Simulation summary

Crystal	Symmetry	Case	Functional	Remark	Result	expt.
Rb$_{2}$TaNbO$_{6}$	Amm2, orthorhombic	-	DFT (r2SCAN)	-	m$_{e}$* 0.51 m₀	-
Mg$_{2}$Sc$_{3}$AlO$_{8}$	R-3m, rhombohedral	-	PET-MAD-S 1.6 (machine-learned potential)	-	cell volume per atom 11.3 Å³/atom	-
Y$_{3}$SeS$_{2}$	P-3m1, trigonal	neutral vacancy on the Y sublattice (next to 6 S), supercell of 24 atoms	DFT (r2SCAN)	-	mean outward relaxation of the nearest neighbours around the defect 0.020 Å; greatest distance moved by any host atom 0.071 Å	-
Fe$_{3}$Co$_{2}$Ir$_{4}$	C2/m, monoclinic	-	DFT (r2SCAN)	-	mean Bader effective charge Q$_{B}$ of Fe 0.67 e; mean Bader effective charge Q$_{B}$ of Co 0.36 e; mean Bader effective charge Q$_{B}$ of Ir -0.68 e	-
K2MgSiS4	I-42m	-	DFT-PBEsol	-	lowest optical phonon frequency at Γ (imaginary shown as negative) 87.34 cm-1	-
inverse spinel MgAl$_{2}$O$_{4}$	P4$_{1}$22, tetragonal	non-spin-polarized	hybrid DFT (HSE06)	-	formation energy from the elements -3.08 eV atom⁻¹	MgAl2O4 (spinel, Fd-3m): formation enthalpy -2288 kJ/mol (298 K)
Li$_{4}$PoTe	P4/mmm, tetragonal	-	DFT (r2SCAN)	-	mean clamped-ion dielectric constant 4.904; directionally averaged long-wavelength refractive index 2.215; extraordinary minus ordinary refractive index -0.003	-
Na$_{6}$TlCl$_{8}$	Fm-3m, cubic	-	r2SCAN+rVV10	-	Tl-site μ$_{spin}$ magnitude (incl. SOC) 0.26 μB	-
CuInZrS$_{3}$	Cmcm, orthorhombic	-	DFT (r2SCAN)	-	average Bader volume per Cu atom 12.3 Å^3; average Bader volume per In atom 25.8 Å^3; average Bader volume per Zr atom 12.5 Å^3; average Bader volume per S atom 25.4 Å^3	-
FeSeS	Pmn21	(001) surface, ending in Se over Fe, from the bulk band edges	DFT (r2SCAN)	-	surface ionization energy 5.68 eV	-
La$_{2}$AlTe	P4/mmm, tetragonal	-	HISS	-	cell volume per atom 33.5 Å³/atom	-
non-crystalline SiMgLaON (21.5 at.% Si, 15.9 at.% Mg, 3.3 at.% La, 50.5 at.% O and 8.9 at.% N)	-	-	r2SCAN+rVV10	a learned potential made the glass	density ρ 3.21 g/cc	-
Ba$_{2}$Pt$_{6}$SiSb	C2/m, monoclinic	-	DFT (r2SCAN)	-	ρλ along the worst axis 40.7 ×10⁻¹⁶ Ω m²	-
Li$_{2}$BaSnSTeSe$_{2}$	Cm, monoclinic	-	TASK	-	hole effective mass m$_{h}$* harmonically averaged over directions 0.923 m₀	-
MgAg2SnS4	P-42m	-2% biaxial strain in the (001) plane	PET-OMat-S (machine-learned potential)	-	strain energy 3.126 meV/atom; mean in-plane normal stress in the tension-positive convention -1.040 GPa	-
Ni6IrCu	P4/mmm	-	DFT (r2SCAN)	-	logarithmic derivative of the magnetic moment with respect to volume 0.98; bulk modulus under hydrostatic loading 222 GPa	-
Cd4TeSe3	Pmm2	-	r2SCAN + spin-orbit coupling	The undoped crystal's own electrons and holes change the coefficient by 10 μV/K or more up to 10¹⁸ per cm³ at 900 K, and the second set's often at heavier doping and lower temperature too. Those values hang on the gap, and on giving electrons and holes the same relaxation time. r2SCAN usually makes a gap too narrow. HSE06 gives these bands a gap of 1.16 eV	thermoelectric power of the undoped crystal at 600 K with density-of-states scattering -638 uV/K; thermoelectric power of the undoped crystal at 900 K with density-of-states scattering -421 uV/K	-
Ca$_{2}$MgPt$_{4}$Ge$_{3}$	P-4m2, tetragonal	-	DFT (r2SCAN)	elastically unstable	stiffness coefficient c$_{11}$ 127 GPa; stiffness coefficient c$_{12}$ 75.1 GPa; stiffness coefficient c$_{13}$ 109 GPa; stiffness coefficient c$_{33}$ 167 GPa; stiffness coefficient c$_{44}$ 40.7 GPa; stiffness coefficient c$_{66}$ -8.7 GPa	-
Bi$_{4}$Ta$_{2}$O$_{11}$	P-1, triclinic	-	GW (G0W0@r2SCAN)	-	theoretical maximum bandgap in the neighbourhood of the Fermi energy 3.980 eV; theoretical occupied-unoccupied gap 3.980 eV	-
KTaI$_{6}$	F-43m, cubic	-	r2SCAN+rVV10	-	d$_{NN}$(Ta–I) 2.75 Å; d$_{NN}$(K–I) 3.98 Å	-
Na2ZrSeO6	R-3	+1% biaxial strain in the (0001) plane	DFT (r2SCAN)	-	strain energy 2.054 meV/atom; mean in-plane normal stress in the tension-positive convention 3.168 GPa	-
Sc$_{4}$SiN$_{2}$S	P-6m2, hexagonal	-	DFT (r2SCAN)	-	mean ε2 over 800–2500 nm (interband only, no Drude term) 21	-
CuAl2AsSe2	I-4m2	-	DFT (r2SCAN)	-	density ρ 4.40 g/cc; decomposition energy (negative if stable) 13 meV/atom; crystal binding energy relative to isolated atoms 3.87 eV atom⁻¹	-
FeB$_{2}$(10-10) surface	P6$_{3}$/mmc, hexagonal	d$_{slab}$ = 9.6 Å	DFT-PBEsol	-	average DOS within approximately ±0.2 eV of the Fermi level 0.402 states/eV per atom; near-E$_{F}$ spin polarization -8.12 %; largest atomic spin magnetic moment 0.796 μB	-
SrAl2SiS6	C2/c	-	r2SCAN+rVV10 shifted to the HSE06 gap	-	refractive index at 589 nm for light polarized along b 2.11; refractive index at 589 nm nearly normal to the ab plane 2.16; refractive index at 589 nm in a direction 5° from the a axis 2.18	-
LaPdAl$_{3}$	Pnma, orthorhombic	-	DFT (r2SCAN)	-	reflectivity (450 nm) 56 %; reflectivity (550 nm) 54 %; reflectivity (633 nm) 54 %; reflectivity (650 nm) 55 %	-
V$_{2}$SiMoC$_{4}$	P3m1, trigonal	-	DFT (r2SCAN)	-	lowest optical phonon frequency at Γ (imaginary shown as negative) 89.45 cm-1	-
CaRhSbO$_{6}$	P-31c, trigonal	-	DFT (r2SCAN)	-	Rh-site μ$_{spin}$ magnitude (incl. SOC) 0.85 μB; O-site μ$_{spin}$ magnitude (incl. SOC) 0.14 μB; total m$_{s}$ (with SOC) 1.99 μB per formula unit	-
Ag$_{4}$TeS$_{5}$	I4/m, tetragonal	7.5 GPa	DFT (r2SCAN)	-	theoretical VBM–CBM gap 0.00 eV	-
SrCaZnN$_{2}$	I4mm, tetragonal	-	DFT (r2SCAN)	-	per cent change in a-axis length for a unit-cell volume change of 1 per cent 0.40; axial strain ε$_{c}$ (%) at a volume strain of 1% 0.21	-
WMoRu$_{6}$	P-3m1, trigonal	neutral Mo antisite on the W site, 48-atom supercell, elemental reference states	DFT (r2SCAN)	-	formation energy 0.01 eV	-
Ba$_{2}$SiTe$_{5}$	Pnma, orthorhombic	-	hybrid DFT (HSE06)	-	theoretical VBM–CBM gap 0.64 eV	-